Simulation summary

HSEsol run on trigonal Sc3In2AlN6 (#156) finished: computed VBM–CBM gap = 1.7 eV